Calculated properties

Bi3Se4 in R-3m, no. 166 by r²SCAN -> Fermi velocity (RMS average) 5.24 10⁵ m/s, middle plasma frequency divided by the lowest 2.9
Zr2AsTe2 in R-3m by r²SCAN -> Fermi velocity (RMS average) 6.31 10⁵ m/s, average in-plane plasma frequency (r2SCAN) 4.29 eV
ScFePtGa7 in I4mm, no. 107 by r²SCAN -> Fermi velocity (RMS average) 4.07 10⁵ m/s
InTi4N3 in P63/mmc by r²SCAN -> Fermi velocity (RMS average) 2.51 10⁵ m/s